DFT results

Formula	Space group	Case	Theory	Remark	Result
Hf₂SnSe₆	P3̄m1	-	rev-vdW-DF2	-	cell volume per atom 26 A^3/atom
Cs₃Cd₂PuBr₉	P3̄m1	-	r2SCAN+U	-	calculated band gap including spin-orbit coupling 0.00 eV
SrBeI₄(310) slab	I4₁/amd	-	r2SCAN+rVV10	-	E_surf 0.2 J/m2
BaIn4	I4/mmm	-	DFT-r2SCAN	-	resistivity temperature coefficient α at room temperature 0.34 % per K; volume resistivity at 77 K 6.1 μΩ·cm; electrical resistivity ρ at room temperature of a 8 nm wire oriented along the most favourable of the three axes 55 μΩ·cm; current-weighted carrier mean free path ℓ (300 K) 12 nm; τ_Drude (300 K) 12 fs; κe (Wiedemann–Franz, 300 K) 27 W m⁻¹ K⁻¹
Si₅CGe₄	I4̄m2	under 6 GPa	DFT-r2SCAN	-	relative volume variation -5.364 %
Zr₂VPd₉	P4/mmm	-	DFT-r2SCAN	-	Zr 4d contribution to N(EF) in states per eV per Zr atom 0.24; V 3d contribution to N(EF) in states per eV per V atom 1.02; Pd 4d contribution to N(EF) in states per eV per Pd atom 0.073
YInF6	Fm-3m	F vacancy	r2SCAN with HSE06 band edges	-	ε(+1/0) − Ev 5.89 eV; donor ionization energy (+1/0) 2.41 eV; acceptor ionization energy (0/−1) 6.29 eV; Ec − ε(0/−1) 2.00 eV
NaAu3Ga2Al2S8	Pbam	-	r2SCANh	-	cell volume per atom 22 A^3/atom
YScTeSe	R3m	-	DFT-r2SCAN	-	resistivity–mean free path product along the worst axis 195 ×10⁻¹⁶ Ω m²
BaRh₂B₂	I4/mmm	neutral Ba monovacancy, 25-atom cell, chemical potentials of the pure elements	mBEEF	doubtful: it includes the strain energy of another functional's geometry	formation energy E_f 2.5 eV
AgSeF₆	Fm3̄m	-	DFT-r2SCAN	-	11 component of the elastic stiffness tensor in Voigt notation 105 GPa; 12 component of the elastic stiffness tensor in Voigt notation 21.7 GPa; 44 component of the elastic stiffness tensor in Voigt notation 4.0 GPa
HfCoRhZn	F4̄3m	-	DFT-r2SCAN	-	occupation n_5d per Hf atom 3.2; normalized first moment of the occupied Hf 5d projected density of states about EF -2.78 eV; occupation n_3d per Co atom 8.0; normalized first moment of the occupied Co 3d projected density of states about EF -1.72 eV; occupation n_4d per Rh atom 8.4; normalized first moment of the occupied Rh 4d projected density of states about EF -2.92 eV
CsPbVBr₆	C2	-	r2SCAN+U+rVV10	-	asymptotic Curie temperature 7.4 K
P6₃/mmc copper aluminum oxide (101̄0)/I4̄2m copper zinc germanium selenide (001) heterojunction	-	-	r2SCAN+rVV10 with HSE06 band edges	-	ΔEv (CuAlO₂ relative to Cu₂ZnGeSe₄) -1.87 eV; ΔEc (CuAlO₂ relative to Cu₂ZnGeSe₄) 0.84 eV
Sn₄O₃S	R3	-	r2SCAN+rVV10	-	magnetic moment per atom 0.0 μ_B/atom
CaMg₂As₂	P3̄m1	free holes	HSE06 + SOC	-	thermopower S with 1e+18 carriers/cm³ at 900 K 606 μV K⁻¹; thermopower S with 1e+19 carriers/cm³ at 900 K 410 μV K⁻¹; thermopower S with 1e+20 carriers/cm³ at 900 K 230 μV K⁻¹; thermopower S with 1e+21 carriers/cm³ at 900 K 107 μV K⁻¹
AgAlO₂ (silver aluminate)	P6₃/mmc	H in an interstitial position, host decomposition products as atomic reservoirs	r2SCAN with HSE06 band edges	-	E_f(q = +1, EF = E_VBM) 0.65 eV
YFeAl4	Pmma	-	DFT-r2SCAN	-	formation energy from the elements -0.4 eV atom⁻¹
Ca₅GeP₂	C2/c	-	r2SCAN+rVV10	-	magnetic moment per atom 0.0 μ_B/atom
Co₉SnGe₈	P6̄m2	-	DFT-r2SCAN	-	cell volume per atom 14 A^3/atom
NaPtAlO4	Imma	-	DFT-r2SCAN	-	E_coh (SOC) 4.93 eV atom⁻¹
SrGa₂Ge₂O₈	P2₁/c	Ga-on-Ge antisite defect, site multiplicity 4, Wyckoff letter e, coordinates 0.06 0.08 0.74	r2SCAN with HSE06 band edges	-	zero-phonon line (ZPL) for electron capture at q = 0 3.09 eV; Franck–Condon relaxation energy on electron trapping by the 0 charge state 1.24 eV; average vibrational quantum for electron capture by a centre of charge 0 53 meV; lower-bound estimate of the Huang–Rhys parameter S for electron trapping in charge state 0 23.5; classical barrier for electron capture by multiphonon emission at a center of charge 0 0.69 eV; PL band maximum ħω_max for radiative capture of a CBM electron in charge state 0 1.85 eV
CuZnPdO₄	Imma	-	r2SCAN shifted to the HSE06 gap	-	calculated excess of the optical onset over the energy gap 0.61 eV; direct absorption edge (α = 10 μm⁻¹) 3.04 eV; α_direct at λ = 589 nm 0.00 per μm; η_max of an ideal 0.5 μm thick solar cell (direct transitions only) 10.6 %
ZrFe₅Ga₇	Imm2	-	r2SCAN + SOC	-	spin magnetization μ₀M 0.72 T
Ti4Mn3Ga	Pmmm	-	DFT-r2SCAN	-	magnetic moment per atom 0.3 μ_B/atom
OsSbTe(110) slab	P2₁/c	slab thickness = 8.9 Å	r2SCAN+SOC	doubtful: it includes the strain energy of another functional's geometry	E_surf 1.5 J/m2
C₆H₃F₃	C2/c	under 3 GPa	r2SCAN+D4	doubtful	hole effective mass (harmonic mean over directions) 6.760 mₑ
BiSe₂ (bismuth diselenide)	C2/m	I substituting for Se, Wyckoff site 4i, x = 0.35, y = 0, z = 0.39	r2SCAN+rVV10 with HSE06 band edges	-	ε(+1/0) − Ev 1.03 eV; donor ionization energy (+1/0) 0.00 eV
Ag4NiAu	P4/mmm	-	DFT (LDA)	-	mean density of states in a window of roughly ±0.2 eV centred on EF 0.430 states/eV per atom
Al₂O₃ (alumina)	Pnnm	-	DFT-r2SCAN	-	occupation n_3p per Al atom 0.7; Al 3p-band center vs. VBM (occupied states) -4.06 eV; occupation n_2p per O atom 5.2; O 2p-band center vs. VBM (occupied states) -3.29 eV
Ta₂W₃CN₄	P3m1	-	DFT-HSE06	-	mean density of states in a window of roughly ±0.2 eV centred on EF 0.299 states/eV per atom
EuFe₂P₂	I4/mmm	-	DFT-r2SCAN	-	abs. cross section per particle volume (small sphere in water, 400–700 nm) 19 μm²/μm³; abs. cross section per particle volume (small sphere in water, 700–1350 nm) 5.3 μm²/μm³